Computed values

Formula; Space group; Theory; Result
BaCu2HgP2; P-3m1; PBEsol; "unit-cell volume 113.7 Å³; number of formula units Z 1"
HfO8Ta3; P2/c; PBEsol; conventional cell volume (24 atoms) 245.4 Å³
As3Cd2PPb2; C2; BEEF-vdW; volume of the conventional unit cell (16 atoms) 497.0 Å³
O7Tl2W2; P-1; r²SCAN+U+rVV10; unit cell volume (Z = 1) 169.8 Å³